SrLaNiO₄ (I4mm); r²SCAN+rVV10 (remark: the magnetic order is undecided); magnetic moment per formula unit: 0.00 μB
Ac₃Fe₂Sb₆ (P2/c); DFT-r2SCAN; total magnetic moment: 0.00 μB/formula unit